{"formula": "Eu₂W₃O₁₂ (europium(III) tungstate)", "sg": "#15", "case": "(001) slab, terminated by O over WO, from the bulk band edges", "xc": "HSE06 hybrid DFT", "surface ionization potential (IP) [eV]": 8.5}
{"formula": "ScPdGe", "sg": "#62", "xc": "r2SCAN meta-GGA", "absorptive part of the interband relative permittivity at 0.5 eV": 37, "absorptive part of the interband relative permittivity at 0.75 eV": 20, "absorptive part of the interband relative permittivity at 1 eV": 23, "absorptive part of the interband relative permittivity at 1.25 eV": 27, "absorptive part of the interband relative permittivity at 1.5 eV": 20, "absorptive part of the interband relative permittivity at 2 eV": 16}
{"formula": "As₂S₂Se", "sg": "#166", "case": "ε_biax = +1.5% in the (0001) plane", "xc": "HSE06+D3", "CBM effective mass [mₑ]": 0.18}
{"formula": "Y₀.₅Sc₀.₅Al₃", "sg": "#221", "case": "random solid solution", "xc": "r2SCAN meta-GGA", "atomic volume [A^3/atom]": 18}